crystal	symmetry	functional	result
BiTa7O19	P-6c2	r2SCAN meta-GGA	cell volume V 673.4 Å³; number of formula units Z 2
VSi5C5Sn	Cm	PET-OMat-S (machine-learned potential)	cell volume V (Z = 2) 290.8 Å³; volume per atom 12.12 Å³
CaZn3V2O8	R-3m	DFT (PBEsol)	cell volume V (hexagonal axes, Z = 3) 465.4 Å³; volume per atom 11.08 Å³
Mg2InY3Zn3	Amm2	PET-OMAD-S (machine-learned potential)	cell volume V (18 atoms) 390.2 Å³; volume per atom 21.68 Å³
LiAg2VO4	P21/c	r2SCAN meta-GGA	cell volume V 432.6 Å³; number of formula units Z 4
Li2SiO3	Cmc21	rVV10	cell volume V (Z = 4) 239.3 Å³
CsSn6Te8	C2/m	r2SCAN+rVV10	cell volume V 1082 Å³; number of atoms in the cell 30
Li8Ge2TeSe7	P21/m	r2SCAN+rVV10	cell volume V 796.0 Å³; number of atoms in the cell 36; volume per atom 22.11 Å³
Li2InAsS4	I-42m	OFR2	cell volume V 336.4 Å³; number of atoms in the cell 16; volume per atom 21.03 Å³
Ti2TaAl3	Pmmm	DFT (PBEsol)	cell volume V (6 atoms) 95.54 Å³
GeO2	I4/m	HSE06 hybrid DFT	cell volume V 1416 Å³; number of atoms in the cell 144
Ba3Mg3SbAs2H3	R3	r2SCAN meta-GGA	cell volume V (hexagonal axes) 852.2 Å³; number of formula units Z 3; volume per atom 23.67 Å³